Calculated properties

r²SCAN+rVV10 gives monoclinic K₂PbCeS₄ [P2/m, No. 10] a ⟨V_Bader⟩(K) of 21.3 Å^3, a ⟨V_Bader⟩(Pb) of 24.7 Å^3, a ⟨V_Bader⟩(Ce) of 19.0 Å^3 and a ⟨V_Bader⟩(S) of 33.3 Å^3.
r2SCAN meta-GGA predicts that orthorhombic PdPtZn₃ [Cmcm, No. 63] has a ⟨V_Bader⟩(Pd) of 16.5 Å^3, a ⟨V_Bader⟩(Pt) of 19.6 Å^3 and a ⟨V_Bader⟩(Zn) of 11.3 Å^3.